Calculated properties

Formula  Space group  System  Method  Remark  Result
FeGa7BAs9O36  C2  neutral oxygen vacancy defect (VO)  r2SCAN+U  -  vacancy-induced change in total magnetic moment 0.00 Bohr magnetons
FeZnNa4O6  C2  -  r2SCAN+U  -  average electron effective mass 20.00 m0
Cs3Cu2HgCl9  P-3m1  -  r2SCAN+U+rVV10  -  number of 3p electrons per chlorine atom in filled states 5.6; normalized first moment of the occupied Cl 3p projected density of states about EF -2.06 eV
FeSe3O9  Cc  -  r2SCAN+U  -  number of 3d electrons per iron atom in filled states 6.1; occupied Fe 3d band center relative to the valence band maximum -3.28 eV; number of 4p electrons per selenium atom in filled states 1.6; occupied Se 4p band center relative to the valence band maximum -6.62 eV; number of 2p electrons per oxygen atom in filled states 4.7; occupied O 2p band center relative to the valence band maximum -4.13 eV
Ta2CsNaS4  P-3m1  -  PET-MAD-S 1.6 (machine-learned potential)  -  min. optical phonon freq. at Γ (imag. as negative) 39.86 cm⁻¹
FeV3Nb2  P6_3/mmc  -  PET-OMat-S (machine-learned potential)  -  Hill shear modulus 70.35 GPa; Young's modulus (Voigt–Reuss–Hill average) 187.3 GPa; C11 272.0 GPa; C12 126.5 GPa; C13 148.0 GPa; C33 281.9 GPa
NaLi2ICl6  P1  -  r2SCAN+rVV10  -  energy above hull (E_hull) 76 meV per atom; cohesive energy (E_coh) 2.72 eV per atom; crystal density 2.47 g/cm3; formation energy per atom including spin-orbit coupling -1.347 eV per atom
Cu4NbIn  F-43m  -  SCAN  doubtful: it includes the strain energy of another functional's geometry  enthalpy of formation 0.07 eV per atom